PBE0@PBE gives a sheet of monoclinic InSe (space group C2/m) (4 layers) a surface ionization energy of 6.14 eV. DD-RSH-CAM with spin-orbit coupling predicts that Na2CuAlP2 (space group No. 72) has a calculated Eg of 2.23 eV. HSE06 gives Cs2Sr(TeO3)2 (space group R-3m) a calculated smallest direct gap of 4.94 eV. GW (G0W0 from PBEsol) gives AlBP2 (space group No. 115) a calculated Eg of 1.32 eV.